Hafnium-site aluminum neighboring hafnium-site tantalum in monoclinic hafnium dioxide (P21/c) was studied in HSE06 (remark: the host may rearrange around Al_Hf–Ta_Hf(+2)), where its transition level above valence band (+2/+1) equals 0.23 eV and its transition level below conduction band (+2/+1) equals 5.46 eV.